Computed values

DFT-r2SCAN run on Sr2Mg17 (space group P63/mmc) finished: interband ε_2 at 0.5 eV = 111, interband ε_2 at 0.75 eV = 53, interband ε_2 at 1 eV = 44, interband ε_2 at 1.25 eV = 50, interband ε_2 at 1.5 eV = 35, interband ε_2 at 2 eV = 14
DD-RSH-CAM with spin-orbit coupling run on Mg₂CdSe₃ (space group #36) finished: calculated DD-RSH-CAM direct–fundamental gap difference E_g,dir − E_g = 0.00 eV
r2SCAN+U shifted to the HSE06 gap run on KLi₆UO₆ (space group #166) finished: refractive index in the long-wavelength limit = 1.78, ε_∞ = 3.18, n(589 nm) = 1.81, optical birefringence (λ → ∞) = 0.053, birefringence at a wavelength of 589 nm = 0.057, Abbe number = 41
DFT-r2SCAN run on holmium oxychloride (space group #129) finished: electron Fröhlich parameter α_e = 2.63, binding energy of the electron polaron = 113 meV, valence-band Fröhlich constant = 4.43, hole polaron binding energy = 196 meV, polaron mass for holes = 4.9 m₀
DFT-r2SCAN run on Sn₄GeTe₅ (space group #79) finished: softest optical mode frequency at q = 0 (negative if unstable) = -32.91 1/cm
DFT-r2SCAN run on Y₃IrC₄ (space group #71) finished: volume-normalized absorption cross section of a small nanosphere in water (400–700 nm) = 12 μm²/μm³, volume-normalized absorption cross section of a small nanosphere in water (700–1350 nm) = 7.9 μm²/μm³
r2SCAN, for the best-conducting or the mean polarisation run on Sc₃CoRu₂ (space group #65) (remark: above a zero of ε1 at 1.52 eV that is too damped to count) finished: lowest plasmon energy (best-conducting or mean polarization) = 11.92 eV
DFT-r2SCAN run on Tm₂Fe₁₇C₃ (space group #166) finished: net non-4f magnetic moment = 41.80 μB per formula unit, μ₀M (excl. 4f moments) = 1.80 T, degree of spin polarisation at the Fermi energy in per cent (4f moments omitted) = 39